DFT results

tetragonal AlLa2Ni2Si (space group P4mm, #99) | PET-OMat-S (machine-learned potential) | cell volume 125.5 Å³ | number of atoms in the cell 6
triclinic Ga14InO24Sb (space group P1, #1) | r2SCANh | cell volume (40 atoms) 440.4 Å³
triclinic CsK3SSe5 (space group P1, #1) | PBEsol | cell volume 301.4 Å³ | number of atoms in the cell 10
monoclinic As2GaIn3PSb (space group Pm, #6) | PBE | cell volume (8 atoms) 235.3 Å³
Eu3SnSeTe3 (space group R3m) | PBEsol | cell volume (hexagonal axes) 748.8 Å³ | number of atoms in the cell 24
Eu2Co12Ni5 (space group R-3m) | PBE+U | cell volume (hexagonal axes) 740.4 Å³ | number of formula units Z 3
tetragonal Mg2SiTe4 (space group I-42m, #121) | r2SCAN | cell volume 485.3 Å³ | number of atoms in the cell 14 | volume per atom 34.67 Å³
tetragonal Ge3IrLa (space group I4mm, #107) | rev-vdW-DF2 | cell volume (10 atoms) 207.0 Å³
tetragonal NbW4 (space group I4/m, #87) | HSE06 | cell volume 161.4 Å³ | number of formula units Z 2
SrPd2SnP (space group I4mm) | PBEsol | cell volume 200.9 Å³ | number of atoms in the cell 10
cubic Hf2NbPt (space group Fm-3m, #225) | WC | cell volume (Z = 4) 288.4 Å³
trigonal GeSn (space group P3m1, #156) | GFN1-xTB (tight binding) | cell volume 227.9 Å³ | number of formula units Z 4
tetragonal In2Ir (space group I4/mcm, #140) | PBEsol | cell volume (Z = 4) 235.6 Å³ | volume per atom 19.64 Å³
monoclinic Al4As4GaSb (space group C2, #5) | r2SCAN | cell volume (20 atoms) 480.8 Å³
rhombohedral CGeSiSn (space group R3m, #160) | PBE | cell volume (hexagonal axes) 228.7 Å³ | number of atoms in the cell 12
monoclinic Br4MgV (space group P2/m, #10) | PET-OMat-S+D3(BJ) (machine-learned potential) | cell volume 152.8 Å³ | number of formula units Z 1